compound & symmetry & method & result \\
\hline
SnGa2La8 & C2/m & r2SCAN & cell volume 685.5 Å³; number of formula units Z 2; volume per atom 31.16 Å³ \\
InAg2F5 & Immm & r2SCAN+D3(BJ)-ATM & unit-cell volume (16 atoms) 234.4 Å³ \\
GeS2 & P3121 & PBEsol & volume of the unit cell 203.1 Å³; number of formula units Z 3 \\
RuBi2 & C2/m & HSE06 & unit-cell volume 303.9 Å³; number of atoms in the cell 12 \\
SnMgF4 & C2 & r2SCAN+rVV10 & conventional cell volume (Z = 4) 329.0 Å³ \\
NbHfSi2C4 & P3m1 & PET-OMat-S (machine-learned potential) & unit cell volume 102.8 Å³; number of atoms in the cell 8 \\
BeAu & P213 & PBE & volume of the conventional unit cell 104.7 Å³; number of formula units Z 4 \\
NaI (sodium iodide) & F-43m & HSE06 & unit cell volume (8 atoms) 363.4 Å³; volume per atom 45.42 Å³ \\
PbTi6Te & Pm-3 & r2SCAN+rVV10 & volume of the conventional unit cell (Z = 1) 144.2 Å³; volume per atom 18.02 Å³ \\
RhMo & Cmmm & TM & volume of the unit cell (4 atoms) 57.96 Å³ \\
PbLi2 & Fd-3m & PBE & unit cell volume (Z = 8) 509.5 Å³; volume per atom 21.23 Å³ \\
Ca3GeO & Imma & HISS & cell volume V (Z = 4) 417.6 Å³ \\